Simulation summary

rhombohedral ZrAu4Zn3 [R-3m]; r2SCAN; zirconium 4d occupation number per atom 3.2; occupied Zr 4d band centre relative to EF -2.55 eV; gold 5d occupation number per atom 9.7; occupied Au 5d band centre relative to EF -5.07 eV; zinc 3d occupation number per atom 10; occupied Zn 3d band centre relative to EF -7.70 eV
Ruddlesden–Popper Sr4Cr3O10, +0.8% biaxial strain in the (001) plane; r2SCAN (remark: not the ground state); volume 12.0 Å3/atom